MoS3 (space group P6_3, #173) by HSE → unit cell volume 168.9 Å³, number of atoms in the cell 8
Mn2GeB (space group Pmn2_1, #31) by GGA-PBEsol → conventional cell volume 86.22 Å³, number of formula units Z 2
Hf2Sn3S10 (space group P-3m1) by vdW-DF3-opt1 → volume of the unit cell 334.5 Å³, number of atoms in the cell 15
YGe2 (space group P6/mmm) by optPBE-vdW → unit-cell volume (Z = 1) 66.55 Å³
CuCr2Se2SCl (space group P3m1, #156) by r²SCAN → unit-cell volume 138.0 Å³, number of formula units Z 1, volume per atom 19.72 Å³
Pd3Te4 (space group P-3m1, #164) by r2SCAN+rVV10 → conventional cell volume 158.4 Å³, number of atoms in the cell 7
KLi(OH)2·H2O (space group Cc, #9) by r2SCAN+rVV10 → unit cell volume 323.6 Å³, number of atoms in the cell 36, volume per atom 8.990 Å³
CuAl5 (space group P4/mmm, #123) by GGA-PBEsol → conventional cell volume (6 atoms) 90.88 Å³, volume per atom 15.15 Å³
Sr2Au3Ge (space group R-3m) by HISS → volume of the conventional unit cell (hexagonal axes) 411.7 Å³, number of atoms in the cell 18
beta-GaSe (space group P6_3/mmc, #194) by r2SCAN+rVV10 → unit cell volume 196.7 Å³, number of atoms in the cell 8
Hf2ZrGeO8 (space group C222, #21) by r²SCAN → cell volume 315.6 Å³, number of formula units Z 2
Zn3S2Se (space group P3m1) by MACE-MPA-0 (machine-learned potential) → volume of the unit cell (6 atoms) 128.1 Å³